crystal & symmetry & method & result \\
\hline
AlCr$_{12}$Rh$_{7}$O$_{48}$ & R3 & r²SCAN+U & unit-cell volume (hexagonal axes, Z = 3) 2946 Å³ \\
Sb$_{4}$Te$_{3}$ & R$\bar{3}$m & SG4 & unit-cell volume (hexagonal axes, 21 atoms) 636.4 Å³ \\